Computed values

[rVV10] C6H9BrN2S2 (C2/c, monoclinic): unit-cell volume (160 atoms) = 1810 Å³
[EAM (force field)] B2 cobalt aluminide: unit cell volume = 26.15 Å³, number of formula units Z = 1
[PBEsol] L12 FeNi3 (Pm-3m, cubic): cell volume V (Z = 1) = 42.44 Å³
[PBEsol] CrSi2-type tantalum digermanide: cell volume V (9 atoms) = 142.6 Å³, volume per atom = 15.85 Å³
[SevenNet-l3i5 (machine-learned potential)] LuAuF6 (R-3, rhombohedral) (remark: doubtful: it relaxed to a cell whose proportions differ from the given one's by over 8%): volume of the conventional unit cell (hexagonal axes) = 374.5 Å³, number of atoms in the cell = 24
[PBE] TiTa2 (P-3m1, trigonal): unit cell volume = 53.73 Å³, number of atoms in the cell = 3, volume per atom = 17.91 Å³
[PET-OMat-S (machine-learned potential)] In2SnGeSe4 (P2/m, monoclinic): volume of the conventional unit cell = 205.1 Å³, number of formula units Z = 1, volume per atom = 25.64 Å³
[r2SCAN] ZrCo2Zn20 (Fd-3m, cubic): cell volume V (Z = 8) = 2570 Å³
[r2SCAN] TaIr7 (Fmmm, orthorhombic): unit cell volume (Z = 4) = 466.2 Å³
[PET-OMAD-S (machine-learned potential)] A15 Mo3Ir: cell volume (Z = 2) = 120.4 Å³
[PBEsol] YCoAl2 (Cmcm, orthorhombic): unit cell volume = 274.9 Å³, number of atoms in the cell = 16, volume per atom = 17.18 Å³
[LDA] Ba2Li6In (P-3m1): cell volume V = 236.4 Å³, number of atoms in the cell = 9, volume per atom = 26.27 Å³
[r2SCAN] calcite-type vanadium borate (R-3c, rhombohedral): volume of the unit cell (hexagonal axes) = 268.5 Å³, number of formula units Z = 6
[rev-vdW-DF2] Ga2SbBr (P-6m2, hexagonal): conventional cell volume = 240.3 Å³, number of atoms in the cell = 8
[r2SCAN] Zr2FeIn (P4/mmm, tetragonal) (remark: doubtful: it relaxed to a cell whose proportions differ from the given one's by over 8%): cell volume = 78.18 Å³, number of formula units Z = 1
[rVV10] C6H9N3S2 (P21, monoclinic): cell volume V = 462.3 Å³, number of atoms in the cell = 40, volume per atom = 11.56 Å³